{"formula": "CoNi5Pt6", "sg": "Cmmm, #65", "xc": "DFT-r2SCAN", "energy above the hull (EAH) [meV atom⁻¹]": 0.0, "cohesive energy (E_coh) [eV atom⁻¹]": 5.31, "DOS at E_F [per eV per atom]": 0.89, "γ_bare [mJ/(mol K²)]": 25.1, "density [g/cm^3]": 15.99, "formation energy per atom including spin-orbit coupling [eV atom⁻¹]": -0.129}
{"formula": "Ca12Ni6Ga", "sg": "Im-3, #204", "xc": "DFT-r2SCAN", "energy above the hull (EAH) [meV atom⁻¹]": 92, "cohesive energy (E_coh) [eV atom⁻¹]": 2.99, "DOS at E_F [per eV per atom]": 0.49, "γ_bare [mJ/(mol K²)]": 21.8, "density [g/cm^3]": 2.98}
{"formula": "Y2Ir4CuP3", "sg": "P-4m2, #115", "xc": "DFT-r2SCAN", "energy above the hull (EAH) [meV atom⁻¹]": 58, "cohesive energy (E_coh) [eV atom⁻¹]": 6.07, "DOS at E_F [per eV per atom]": 0.30, "γ_bare [mJ/(mol K²)]": 7.1, "density [g/cm^3]": 11.44, "formation energy per atom including spin-orbit coupling [eV atom⁻¹]": -0.969}
{"formula": "Zr6TiVN2", "sg": "Cm, #8", "xc": "PBEsol+DMFT", "electronic specific heat coefficient [mJ/(mol K²)]": 30.28}
{"formula": "Zr3Ga3Al", "sg": "C2/m, #12", "xc": "r2SCAN, harmonic, at constant volume", "r2SCAN harmonic phonon heat capacity at 298 K [J/(mol K)]": 162.4}
{"formula": "Tl2Ra3O5Cl2", "sg": "I4/mmm, #139", "xc": "DFT-r2SCAN", "energy above the hull (EAH) [meV atom⁻¹]": 0.0, "cohesive energy (E_coh) [eV atom⁻¹]": 4.12, "DOS at E_F [per eV per atom]": 0.07, "γ_bare [mJ/(mol K²)]": 2.0, "density [g/cm^3]": 8.11, "formation energy per atom including spin-orbit coupling [eV atom⁻¹]": -1.993}
{"formula": "Gd3BiO7", "sg": "P-1, #2", "xc": "DFT-r2SCAN", "molar heat capacity at constant volume at 50 K [J/(mol K)]": 45, "molar heat capacity at constant volume at 100 K [J/(mol K)]": 107, "molar heat capacity at constant volume at 200 K [J/(mol K)]": 187, "molar heat capacity at constant volume at 298 K [J/(mol K)]": 224, "molar heat capacity at constant volume at 600 K [J/(mol K)]": 260, "molar heat capacity at constant volume at 1000 K [J/(mol K)]": 268}
{"formula": "VNi6Pt2", "sg": "C2/m, #12", "xc": "DFT-r2SCAN", "energy above the hull (EAH) [meV atom⁻¹]": 32, "cohesive energy (E_coh) [eV atom⁻¹]": 5.07, "DOS at E_F [per eV per atom]": 0.90, "γ_bare [mJ/(mol K²)]": 19.17, "density [g/cm^3]": 12.3, "formation energy per atom including spin-orbit coupling [eV atom⁻¹]": -0.188}
{"formula": "sillenite Bi12SiO20", "xc": "DFT-r2SCAN", "molar heat capacity at constant volume at 50 K [J/(mol K)]": 205, "molar heat capacity at constant volume at 100 K [J/(mol K)]": 370, "molar heat capacity at constant volume at 200 K [J/(mol K)]": 571, "molar heat capacity at constant volume at 298 K [J/(mol K)]": 673, "molar heat capacity at constant volume at 600 K [J/(mol K)]": 776, "molar heat capacity at constant volume at 1000 K [J/(mol K)]": 805}
{"formula": "NbRh", "sg": "P4/mmm, #123", "xc": "DFT-r2SCAN", "energy above the hull (EAH) [meV atom⁻¹]": 0.0, "cohesive energy (E_coh) [eV atom⁻¹]": 6.39, "DOS at E_F [per eV per atom]": 0.79, "γ_bare [mJ/(mol K²)]": 3.72, "density [g/cm^3]": 10.4}
{"formula": "CuNiO2", "sg": "C2/m, #12", "xc": "PBEsol+DMFT", "electronic specific heat coefficient [mJ/(mol K²)]": 35.772}
{"formula": "Cu3InO6", "sg": "Cmmm", "xc": "DFT-r2SCAN", "vibrational entropy S_vib at T = 50 K [J/(mol K)]": 9, "vibrational entropy S_vib at T = 100 K [J/(mol K)]": 38, "vibrational entropy S_vib at T = 200 K [J/(mol K)]": 112, "vibrational entropy S_vib at T = 298 K [J/(mol K)]": 180, "vibrational entropy S_vib at T = 600 K [J/(mol K)]": 329, "vibrational entropy S_vib at T = 1000 K [J/(mol K)]": 450}
{"formula": "IrPdSn4", "sg": "P4/mmm, #123", "xc": "DFT-r2SCAN", "energy above the hull (EAH) [meV atom⁻¹]": 0.0, "cohesive energy (E_coh) [eV atom⁻¹]": 4.36, "DOS at E_F [per eV per atom]": 0.31, "γ_bare [mJ/(mol K²)]": 4.32, "density [g/cm^3]": 9.75, "formation energy per atom including spin-orbit coupling [eV atom⁻¹]": -0.309}
{"formula": "La2NiGa6", "sg": "Fm-3m, #225", "case": "(111) surface, 5.1 Å film", "xc": "PBEsol+DMFT", "electronic specific heat coefficient [mJ/(mol K²)]": 23.166}
{"formula": "Sr2Pt7Ga12", "sg": "P-6, #174", "xc": "DFT-r2SCAN", "energy above the hull (EAH) [meV atom⁻¹]": 20, "cohesive energy (E_coh) [eV atom⁻¹]": 4.43, "DOS at E_F [per eV per atom]": 0.27, "γ_bare [mJ/(mol K²)]": 13.4, "density [g/cm^3]": 10.74, "formation energy per atom including spin-orbit coupling [eV atom⁻¹]": -0.726}
{"formula": "Sr6Te3Se2S", "sg": "C2/m, #12", "xc": "r2SCAN+rVV10", "vibrational entropy S_vib at T = 50 K [J/(mol K)]": 71, "vibrational entropy S_vib at T = 100 K [J/(mol K)]": 204, "vibrational entropy S_vib at T = 200 K [J/(mol K)]": 386, "vibrational entropy S_vib at T = 298 K [J/(mol K)]": 500, "vibrational entropy S_vib at T = 600 K [J/(mol K)]": 707, "vibrational entropy S_vib at T = 1000 K [J/(mol K)]": 859}
{"formula": "Ti3Rh4Si", "sg": "Pmma, #51", "xc": "DFT-r2SCAN", "energy above the hull (EAH) [meV atom⁻¹]": 90, "cohesive energy (E_coh) [eV atom⁻¹]": 5.89, "DOS at E_F [per eV per atom]": 0.72, "γ_bare [mJ/(mol K²)]": 13.60, "density [g/cm^3]": 8.53}
{"formula": "amorphous Fe67Si20Hf13", "xc": "DFT-r2SCAN", "remark": "a learned potential made the glass", "S_vib(300 K) [k_B per atom]": 3.50, "zero-point vibrational energy [meV atom⁻¹]": 39.3}
{"formula": "VWC2", "sg": "P4/mmm, #123", "xc": "PBEsol+DMFT", "electronic specific heat coefficient [mJ/(mol K²)]": 5.928}
{"formula": "FeRh2B", "sg": "Pnma, #62", "xc": "DFT-r2SCAN", "energy above the hull (EAH) [meV atom⁻¹]": 39, "cohesive energy (E_coh) [eV atom⁻¹]": 5.73, "DOS at E_F [per eV per atom]": 0.43, "γ_bare [mJ/(mol K²)]": 4.08, "density [g/cm^3]": 9.51}
{"formula": "MnFe2B4", "sg": "Immm, #71", "xc": "r2SCAN, harmonic", "r2SCAN vibrational entropy at 298 K [J/(mol K)]": 98.7, "highest q = 0 phonon frequency from the analytic part of the r2SCAN dynamical matrix [1/cm]": 884, "r2SCAN most negative phonon frequency (0 if no imaginary modes) [1/cm]": 0, "lowest Γ-point optical phonon frequency (r2SCAN, negative if imaginary) [1/cm]": 189, "average phonon frequency ⟨ω⟩ calculated with r2SCAN [1/cm]": 447, "zero-point energy (r2SCAN) [meV atom⁻¹]": 83.2}
{"formula": "a-Sn0.46In0.27Zr0.27O1.865", "xc": "r2SCAN+rVV10", "remark": "a learned potential made the glass", "S_vib(300 K) [k_B per atom]": 2.41, "zero-point vibrational energy [meV atom⁻¹]": 66.6}
{"formula": "Ta5Nb2Co6", "sg": "R-3m, #166", "xc": "DFT-r2SCAN", "energy above the hull (EAH) [meV atom⁻¹]": 40, "cohesive energy (E_coh) [eV atom⁻¹]": 6.37, "DOS at E_F [per eV per atom]": 0.89, "γ_bare [mJ/(mol K²)]": 27.2, "density [g/cm^3]": 12.94, "formation energy per atom including spin-orbit coupling [eV atom⁻¹]": -0.147}
{"formula": "Hf2WB6", "sg": "P6/mmm, #191", "xc": "DFT-r2SCAN", "energy above the hull (EAH) [meV atom⁻¹]": 106, "cohesive energy (E_coh) [eV atom⁻¹]": 7.16, "DOS at E_F [per eV per atom]": 0.26, "γ_bare [mJ/(mol K²)]": 5.40, "density [g/cm^3]": 11.81, "formation energy per atom including spin-orbit coupling [eV atom⁻¹]": -0.723}